Q: What does DFT-r2SCAN give for tetragonal GdMnON (space group #129)?
A: The cell volume V is 118.6 Å³ and the number of formula units Z is 2.

Q: What does r2SCAN+rVV10 give for orthorhombic SnPbZr$_2$O$_6$ (space group #25)?
A: The unit-cell volume (10 atoms) is 143.6 Å³.